{"formula": "Y2CrAgC", "sg": "P4/mmm", "case": "Lu substituting for Y, 1 in 12", "xc": "r²SCAN+rVV10", "substitution energy E_sub [eV]": 0.02}
{"formula": "Ta₂Te₂Se", "sg": "Pm, #6", "xc": "GGA-PBEsol", "remark": "doubtful: the cell's symmetry or starting geometry may have kept it from a lower structure", "formation energy [eV per atom]": -0.43}
{"formula": "Li3CeSb2", "sg": "P-3m1", "xc": "MGGAC", "strong-absorption onset (α = 10 μm⁻¹) [eV]": 1.532, "R(589 nm) [%]": 37.83, "RI at 589 nm": 3.731, "imaginary part of the refractive index at 589 nm": 1.273, "RI at 193 nm": 1.892, "imaginary part of the refractive index at 193 nm": 2.358}
{"formula": "Mg₂Sn₅", "sg": "Pmmn, #59", "xc": "HSE", "theoretical electronic band gap [eV]": 0.00}